{"formula": "Ba4RhI3", "sg": "P2/c", "xc": "r²SCAN+rVV10", "mean Bader basin volume (Ba) [Å³]": 32.0, "mean Bader basin volume (Rh) [Å³]": 44.5, "mean Bader basin volume (I) [Å³]": 54.4}
{"formula": "Pd8In2Sn", "sg": "C2/m", "xc": "r2SCAN meta-GGA", "mean Bader basin volume (Pd) [Å³]": 16.6, "mean Bader basin volume (In) [Å³]": 15.0, "mean Bader basin volume (Sn) [Å³]": 15.8}
{"formula": "Cu4Au3Al", "sg": "Immm", "xc": "r2SCAN meta-GGA", "mean Bader basin volume (Cu) [Å³]": 11.5, "mean Bader basin volume (Au) [Å³]": 20.0, "mean Bader basin volume (Al) [Å³]": 6.8}
{"formula": "Ti2CuZn3", "sg": "Pmm2", "xc": "r2SCAN meta-GGA", "mean Bader basin volume (Ti) [Å³]": 11.4, "mean Bader basin volume (Cu) [Å³]": 15.8, "mean Bader basin volume (Zn) [Å³]": 16.2}